At the r²SCAN level, Hf10PdPt (C2/m) (on the lattice of Ti10PdPt) shows a near-Fermi-level density of states (DOS, window half-width ≈ 0.4 eV) of 0.780 states/eV per atom.

According to GGA-PBEsol, Mn3FePd4 (P4/mmm, no. 123) (remark: not the ground state) has a magnetization M of 2.0 μB/atom.

According to r²SCAN+rVV10, rhombohedral Bi(0001) grown on hexagonal K3Sb(0001) (remark: this method failed a lab check: work of separation) has a W_sep of 0.402 J/m^2.

At the r²SCAN + spin-orbit coupling level, hole transport in Au7P10I (P-31m, no. 162) (remark: The undoped crystal's own electrons and holes change the coefficient by 10 μV/K or more up to 10¹⁸ per cm³ at 600 K and up to 10¹⁹ at 900 K, and the second set's often at heavier doping and lower temperature too. Those values, of which some even have their sign reversed, hang on the gap, and on giving electrons and holes the same relaxation time. r2SCAN usually makes a gap too narrow. HSE06 gives these bands a gap of 0.83 eV) shows a highest power factor normalised by the relaxation time at 300 K of 21 ×10¹⁰ W/(m K² s), a highest power factor normalised by the relaxation time at 600 K of 29 ×10¹⁰ W/(m K² s) and a highest power factor normalised by the relaxation time at 900 K of 32 ×10¹⁰ W/(m K² s).

According to r²SCAN, Ba5LaSi6 (Pnma, no. 62) has an average Ba Bader charge of 1.06 e, an average La Bader charge of 1.33 e and an average Si Bader charge of -1.10 e.

According to r²SCAN, YSc2Ru (P4/mmm, no. 123) has a Sc–Ru nearest-neighbor distance of 2.76 Å and a nearest-neighbour spacing d(Y–Y) of 3.26 Å.

At the r²SCAN+rVV10 level, a (001)-oriented silver bismuth disulfide surface (Pnma, no. 62) shows a surface energy of 0.4 J/m^2.

According to r²SCAN+U, ZnMn12Al7Si11O44(AsO4) (P1, no. 1) has a calculated density of 4.30 g/cc.

According to r²SCAN+rVV10, PtGaAl2 (Cmcm) has a near-Fermi-level density of states (DOS, window half-width ≈ 0.2 eV) of 0.230 states/eV per atom.

At the r²SCAN+rVV10 level, rhombohedral molybdenum(IV) sulfide shows a coefficient of thermal expansion (CTE) in the a direction at 300 K of 6.0 ppm/K, a thermal expansion coefficient along the b axis at 300 K of 6.0 ppm/K and a c-axis CTE at 300 K of 10.5 ppm/K. In experiments on MoS2 (hexagonal, P63/mmc), the linear thermal expansion coefficient is 1.9 10⁻⁶/K (in the basal plane, 300 to 1000 K) and the linear thermal expansion coefficient is 8.65 10⁻⁶/K (along c, 300 to 1000 K).

At the HSE06 level, a pair made of F incorporated on the O sublattice and Y incorporated on the Zr sublattice in zircon (ZrSiO4) shows a metastable transition level ε(0/1−) measured from the VBM of 6.08 eV and a metastable transition level ε(0/1−) measured down from the CBM of 0.38 eV.

At the r²SCAN+rVV10 level, Ba2SnTe4 (P21/m, no. 11) shows a theoretical smallest direct gap of 0.97 eV and a theoretical electronic band gap E_g with SOC included of 0.77 eV.